Simulation summary

Crystal & Symmetry & Functional & Remark & Photodiode 3 dB bandwidth [GHz] & J$_{sat}$ [A/cm²] \\
\hline
Hf$_2$K$_2$S$_5$ & C2/c, No. 15 & a photodiode's simulation (drift-diffusion, with HSE06's gap and carriers and r2SCAN+rVV10's spectrum) & for evenly absorbed light, since the calculation absorbs none & 0.825 & 235.9 \\